NbBr<sub>5</sub> (P-1, no. 2) was studied in r2SCAN+D3, where its volume of the unit cell (12 atoms) equals 373.7 Å³ and its volume per atom equals 31.14 Å³.
Within r2SCAN+rVV10, Y<sub>2</sub>SSeH<sub>2</sub> (P-3m1, no. 164) is found to have a volume of the unit cell (Z = 1) of 94.66 Å³.
Ba<sub>4</sub>Mg<sub>3</sub>Zn (P4/mmm, no. 123) was studied in PET-MAD-S 1.6 (machine-learned potential), where its volume of the unit cell equals 316.5 Å³, its number of atoms in the cell equals 8 and its volume per atom equals 39.56 Å³.
Within r2SCAN-L, Pd<sub>2</sub>Cd (P6<sub>3</sub>/mmc, no. 194) is found to have a volume of the unit cell (Z = 2) of 101.6 Å³ and a volume per atom of 16.94 Å³.
LaPd<sub>2</sub>Sb<sub>2</sub> (P4/nmm, no. 129) was studied in PET-MAD-S 1.6 (machine-learned potential), where its volume of the unit cell (Z = 2) equals 229.1 Å³.
Cd3HgS4 (Cm) was studied in PET-OMat-S+D3(BJ) (machine-learned potential), where its volume of the unit cell (16 atoms) equals 406.6 Å³ and its volume per atom equals 25.41 Å³.
Within PBE, VSe (R-3m) is found to have a volume of the unit cell (hexagonal axes, 6 atoms) of 109.9 Å³ and a volume per atom of 18.32 Å³.
MgNiSn<sub>3</sub> (C2/m, no. 12) was studied in r2SCAN, where its volume of the unit cell (Z = 4) equals 444.4 Å³.
beta-Li<sub>2</sub>BeSiO<sub>4</sub> was studied in HSE06, where its volume of the unit cell equals 140.6 Å³, its number of atoms in the cell equals 16 and its volume per atom equals 8.790 Å³.
NiCu<sub>4</sub>Zn<sub>3</sub> (Immm, no. 71) was studied in r2SCAN, where its volume of the unit cell equals 191.2 Å³ and its number of formula units Z equals 2.
Within r2SCAN+U, Cs<sub>5</sub>NpO<sub>5</sub> (C2/m, no. 12) is found to have a volume of the unit cell of 687.5 Å³ and a number of formula units Z of 2.
Within r2SCAN, CdHgSe2 (R3m) is found to have a volume of the unit cell (hexagonal axes) of 700.8 Å³ and a number of formula units Z of 6.
Within OFR2, AlO (I4/mmm, no. 139) is found to have a volume of the unit cell (8 atoms) of 102.2 Å³.
Within r2SCAN+rVV10, β-K<sub>2</sub>Te<sub>2</sub> is found to have a volume of the unit cell (8 atoms) of 324.9 Å³ and a volume per atom of 40.61 Å³.
SnCdSeTe (P4mm) was studied in PBEsol, where its volume of the unit cell equals 106.7 Å³ and its number of formula units Z equals 1.
tetragonal rutile VO<sub>2</sub> was studied in PBEsol, where its volume of the unit cell (6 atoms) equals 58.41 Å³.
Within r2SCAN, BaLaYHfO<sub>6</sub> (P2<sub>1</sub>, no. 4) is found to have a volume of the unit cell of 298.8 Å³, a number of atoms in the cell of 20 and a volume per atom of 14.94 Å³.
Within r2SCAN+D3(BJ), O (P42/mnm) (remark: doubtful) is found to have a volume of the unit cell of 71.77 Å³ and a number of atoms in the cell of 4.
Within rev-vdW-DF2, Ba<sub>2</sub>Cu<sub>2</sub>ThSe<sub>5</sub> (C2/m, no. 12) is found to have a volume of the unit cell of 526.6 Å³ and a number of formula units Z of 2.
Within r2SCAN, Li<sub>3</sub>Zn<sub>2</sub>SbO<sub>6</sub> (C2/m, no. 12) is found to have a volume of the unit cell of 230.4 Å³ and a number of formula units Z of 2.
Cu<sub>6</sub>S<sub>5</sub> (R-3, no. 148) was studied in r2SCAN, where its volume of the unit cell (hexagonal axes, Z = 3) equals 555.4 Å³.
α-Sn (Fd-3m, no. 227) was studied in PW91, where its volume of the unit cell (8 atoms) equals 291.1 Å³ and its volume per atom equals 36.39 Å³.
Within BEEF-vdW, Ca<sub>3</sub>Cd<sub>2</sub>Al (P4/mmm, no. 123) is found to have a volume of the unit cell of 169.2 Å³ and a number of atoms in the cell of 6.
Within r2SCAN, Ca<sub>2</sub>Pt<sub>2</sub>Al (C2/c, no. 15) is found to have a volume of the unit cell of 426.4 Å³ and a number of formula units Z of 4.
Within r2SCAN+rVV10, CuFe<sub>2</sub>S<sub>6</sub> (Pmn2<sub>1</sub>, no. 31) is found to have a volume of the unit cell of 256.7 Å³ and a number of atoms in the cell of 18.
Fe<sub>2</sub>RhSi (P4/nmm, no. 129) was studied in r2SCAN, where its volume of the unit cell (8 atoms) equals 95.36 Å³.
Within PET-OMat-S (machine-learned potential), La<sub>2</sub>MnAlO<sub>6</sub> (P4/mmm, no. 123) is found to have a volume of the unit cell (Z = 1) of 116.4 Å³.
Sr<sub>3</sub>Hf<sub>2</sub>NbO<sub>9</sub> (P4/mmm, no. 123) was studied in SevenNet-0 (machine-learned potential), where its volume of the unit cell equals 211.0 Å³, its number of formula units Z equals 1 and its volume per atom equals 14.07 Å³.
LuCoC (P4/mmm, no. 123) was studied in r2SCAN, where its volume of the unit cell (3 atoms) equals 42.81 Å³.
HgGeF<sub>6</sub> (R-3, no. 148) was studied in AM05, where its volume of the unit cell (hexagonal axes) equals 310.4 Å³ and its number of atoms in the cell equals 24.
Within EAM (force field), PtCo<sub>2</sub>Pd<sub>5</sub> (Pm, no. 6) is found to have a volume of the unit cell of 111.1 Å³ and a number of formula units Z of 1.
Within r2SCAN, KTa(BO3)2 (R-3m) is found to have a volume of the unit cell (hexagonal axes) of 377.1 Å³ and a number of formula units Z of 3.